First-principles data

compound	space group	system	method	remark	result
Al1 Mg30 O32 Ti1	P4/mmm	-	r²SCAN+U	-	Vzz at the Al nucleus -2.44 ×10²¹ V/m²; EFG asymmetry parameter η at the Al site 0.00; absolute value of eQV_zz/h at the aluminum nucleus 8.67 MHz; position of the highest-frequency peak in the aluminum NQR spectrum 2.60 MHz; Vzz at the Ti nucleus 3.91 ×10²¹ V/m²; EFG asymmetry parameter η at the Ti site 0.00
Ba4IrAu	C2/c	-	r²SCAN+rVV10	-	total spin moment M_spin with spin–orbit coupling (SOC) 0.48 μB per formula unit
B4 O11 Sc2 Sr2	P-1	Sr_Sc	HSE	further charges may be stable	(0/-1) level relative to the valence band maximum 0.79 eV; (0/-1) level's depth below the conduction band minimum 5.68 eV
delta-Sb2Te	-	uniaxial strain ∥ [11-20]: +1.5%	rVV10	-	D(E) averaged from about 0.2 eV below to about 0.2 eV above EF 0.062 states/eV per atom; strain-induced change in total energy 1.103 meV/atom; axial stress under uniaxial loading (tensile positive) 0.699 GPa
CaIrIn3	Pnma	-	r²SCAN	-	average QTAIM charge of Ca 1.38 e; average QTAIM charge of Ir -1.50 e; average QTAIM charge of In 0.04 e
B2 Ir1 N2 Rh1 Y2	P-4m2	-	r²SCAN	-	Drude plasma frequency 3.14 eV; rms Fermi velocity ⟨v_F²⟩^(1/2) 5.63 ×10⁵ m/s; ρ0 × λ 30.5 ×10⁻¹⁶ Ω m²; minimum unscreened plasma frequency 3.05 eV; maximum plasma frequency 3.18 eV; resistivity × MFP along the best axis 27.7 ×10⁻¹⁶ Ω m²
SrCuSbOSe2	P21/m	-	HSE06 with spin–orbit coupling	-	intrinsic Seebeck coefficient at 900 K -621 uV/K
La2 O9 Ti3	P-1	-	r²SCAN	-	modulus of rigidity 39.1 GPa; modulus of elasticity 107 GPa; Poisson's ratio ν 0.36; density ρ 5.07 g/cc; bulk modulus of elasticity 127 GPa; universal elastic anisotropy (AU) 1.6
Ac1 Cs1 S4 V1	P2_1/m	-	r²SCAN+rVV10	-	electron DOS mass mde 13 m₀; effective conduction band density of states (300 K) 1.2e+21 cm⁻³; separation between the lowest conduction band and the next one of the same spin 0.02 eV; effective mass of a hole (m*h) 5.5 m₀; effective hole mass for density of states calculations 5.1 m₀; effective DOS Nv (T = 300 K) 2.9e+20 cm⁻³
Ni3 O6 Pt1	R3	-	r²SCAN	without LO-TO splitting	highest Γ-point phonon frequency 631 cm-1
Fe1 Pd1 Zr4	P4/mcc	-	r²SCAN	-	largest magnetic moment from the spin density integrated over an atomic sphere 2.06 μB
Ge7Si6C	R3m	at 4 GPa	r²SCAN	-	ΔV/V -4.077 %
wurtzite AlN	P63mc	interstitial Pt, in the growth that favours it most	r²SCAN with HSE06 band edges	further charges may be stable	formation energy (charge +4, Fermi level at VBM) 3.17 eV; formation energy (charge +3, Fermi level at VBM) 3.73 eV; formation energy (charge +2, Fermi level at VBM) 5.09 eV; formation energy (charge +1, Fermi level at VBM) 6.55 eV; formation energy (charge 0, Fermi level at VBM) 8.37 eV; formation energy (charge -1, Fermi level at VBM) 13.18 eV
Ag2 Ni1	P-3m1	lattice fixed to that of Pt2Ni	WC	-	D(E) averaged from about 0.2 eV below to about 0.2 eV above EF 0.639 states/eV per atom; average Fermi velocity 4.680 10⁵ m/s
cesium hexachlorozirconate (Cs2ZrCl6)	Fm-3m	-	r²SCAN+rVV10	-	specific isochoric heat capacity cv at T = 298 K 0.374 J g⁻¹ K⁻¹
Ba1 Cu1 Mn1 Te3	P2_1/m	lattice fixed to that of BaCuMnSe3	r²SCAN	doubtful: the run may have ended in a false, metastable or unconverged electronic or spin state	largest on-site spin moment 3.502 μB